Formula, Space group, Functional, Remark, Result
SnF2, Fm-3m, r2SCANh, -, magnetic moment 0.00 μB per formula unit
Gd2Ru3Fe3Si4, P2/m, revPBE+U, another spin order may be lower, net magnetic moment 18.20 μB per formula unit